HSE06 hybrid DFT predicts that Na$_4$BaP$_2$ (R-3m, rhombohedral) has a unit cell volume (hexagonal axes) of 530.7 Å³, a number of atoms in the cell of 21 and a volume per atom of 25.27 Å³.

r²SCAN+rVV10 predicts that CsBaAuGe$_4$ (P2$_1$/m, monoclinic) has a volume of the unit cell of 424.3 Å³ and a number of formula units Z of 2.

optPBE-vdW gives SnGe$_2$C (Pmm2, orthorhombic) a cell volume of 80.52 Å³ and a number of atoms in the cell of 4.

r²SCAN+rVV10 gives C$_6$H$_8$ClN$_3$O$_2$ (P2$_1$/c, monoclinic) a unit cell volume (80 atoms) of 757.6 Å³.

GGA-PBEsol gives Ga5As2Sb3 (R3m) a volume of the conventional unit cell (hexagonal axes) of 790.2 Å³, a number of atoms in the cell of 30 and a volume per atom of 26.34 Å³.

r2SCAN meta-GGA predicts that Cd$_{31}$TiSe$_{32}$ (Pm-3m, cubic) has a volume of the unit cell (Z = 1) of 1466 Å³.

PET-OMat-S (machine-learned potential) gives Mo$_6$NiRh (Pm-3, cubic) a cell volume of 119.6 Å³ and a number of formula units Z of 1.

rVV10 gives Si$_2$Te (Cmcm, orthorhombic) a cell volume V (12 atoms) of 317.1 Å³ and a volume per atom of 26.43 Å³.

HSE06 hybrid DFT predicts that Y$_2$PSb (P4/mmm, tetragonal) has a volume of the unit cell (4 atoms) of 105.1 Å³.

r²SCANh gives Cu24Ta7NbSe32 (P-43m) a cell volume V (64 atoms) of 1470 Å³ and a volume per atom of 22.97 Å³.

EAM (force field) gives Ni$_3$Cu$_2$ (R-3m, rhombohedral) a unit cell volume (hexagonal axes) of 170.2 Å³ and a number of formula units Z of 3.

r2SCAN meta-GGA gives MgSnAsSb (R3m, rhombohedral) a cell volume V (hexagonal axes) of 371.2 Å³, a number of formula units Z of 3 and a volume per atom of 30.93 Å³.

r²SCAN+rVV10+SOC predicts that La$_2$TeS (R-3m, rhombohedral) has a unit cell volume (hexagonal axes, 12 atoms) of 351.7 Å³.

r2SCAN meta-GGA gives indium(III) oxide (C2/m, monoclinic) a unit cell volume (20 atoms) of 265.4 Å³.

r²SCAN+rVV10 predicts that CsCu2Br3 (Cmcm) has a unit cell volume of 669.8 Å³ and a number of formula units Z of 4.

r2SCAN meta-GGA gives sodium orthoplumbate (P-1, triclinic) a volume of the unit cell (18 atoms) of 278.1 Å³ and a volume per atom of 15.45 Å³.

optB88-vdW predicts that Sc2SbAs (R-3m) has a cell volume V (hexagonal axes) of 275.6 Å³ and a number of formula units Z of 3.

HSE06 hybrid DFT gives LaNi$_2$P$_2$ (I4/mmm, tetragonal) a conventional cell volume (10 atoms) of 151.0 Å³.

GGA-PBEsol predicts that PtBi$_2$Se (R-3m, rhombohedral) has a unit cell volume (hexagonal axes, Z = 3) of 296.5 Å³.

r²SCAN+rVV10 gives C$_{15}$H$_{14}$N$_4$O$_4$ (P-1, triclinic) a cell volume V of 680.8 Å³ and a number of atoms in the cell of 74.

r2SCAN meta-GGA gives Na$_2$CdOTe (P4/mmm, tetragonal) a unit-cell volume (Z = 1) of 96.60 Å³ and a volume per atom of 19.32 Å³.

r2SCAN meta-GGA gives Ba3YInSb4 (Pnnm) a conventional cell volume (36 atoms) of 1384 Å³.

SCAN predicts that Sr5Bi2O2 (P4/mmm) has a conventional cell volume (Z = 1) of 260.2 Å³.

r2SCAN meta-GGA predicts that IrIn2 (I4/mcm) has a cell volume (Z = 4) of 240.9 Å³ and a volume per atom of 20.07 Å³.